{"formula": "rhombohedral YAgSSe", "sg": "R-3m", "xc": "LDA", "unit cell volume (hexagonal axes) [Å³]": 520.7, "number of formula units Z": 6}
{"formula": "tetragonal potassium tetrafluoroaluminate (KAlF4)", "sg": "P4/mmm", "xc": "r²SCAN", "unit cell volume (12 atoms) [Å³]": 164.9}
{"formula": "tetragonal CsNaTe", "sg": "P4/nmm", "xc": "HSE06+D3", "unit cell volume (Z = 2) [Å³]": 222.9, "volume per atom [Å³]": 37.15}
{"formula": "Na3TlCoO3", "sg": "Cc", "xc": "PBE+U", "volume of the unit cell [Å³]": 542.7, "number of formula units Z": 4, "volume per atom [Å³]": 16.96}
{"formula": "tetragonal Zr4BN", "sg": "I-4m2", "xc": "r²SCAN", "cell volume [Å³]": 210.5, "number of formula units Z": 2}
{"formula": "Na3RuF7", "sg": "Cm", "xc": "GGA-PBEsol", "unit cell volume [Å³]": 305.7, "number of atoms in the cell": 22}
{"formula": "triclinic FeCo5", "sg": "P-1", "xc": "r²SCAN", "cell volume V (6 atoms) [Å³]": 66.66}
{"formula": "monoclinic C8H10K2N2Zn", "sg": "C2/c", "xc": "r2SCAN+rVV10", "cell volume [Å³]": 1202, "number of formula units Z": 4}
{"formula": "ZnRh2Ga", "sg": "Fm-3m", "xc": "HSE06", "conventional cell volume (Z = 4) [Å³]": 213.5}
{"formula": "monoclinic Tl5Cl2Br3", "sg": "C2/m", "xc": "PET-MAD-S 1.6 (machine-learned potential)", "volume of the conventional unit cell [Å³]": 711.3, "number of formula units Z": 2}
{"formula": "orthorhombic CsGaOF2", "sg": "Pbcm", "xc": "r²SCAN", "unit-cell volume (20 atoms) [Å³]": 387.4}
{"formula": "monoclinic CdCuVO4", "sg": "Cm", "xc": "r²SCAN", "unit-cell volume (Z = 2) [Å³]": 160.5}
{"formula": "monoclinic ordered Ge0.125Si0.875C", "sg": "Cm", "xc": "r²SCAN", "unit cell volume (32 atoms) [Å³]": 336.5}
{"formula": "Cu5Si2S7", "sg": "Cc", "xc": "r²SCAN", "volume of the conventional unit cell [Å³]": 977.2, "number of atoms in the cell": 56}
{"formula": "hexagonal BaPtZn", "sg": "P-6m2", "xc": "PET-MAD-S 1.6 (machine-learned potential)", "unit cell volume [Å³]": 77.58, "number of atoms in the cell": 3}
{"formula": "In4Al4AsP3Bi4", "sg": "Imm2", "xc": "GGA-PBEsol", "conventional cell volume [Å³]": 914.3, "number of atoms in the cell": 32}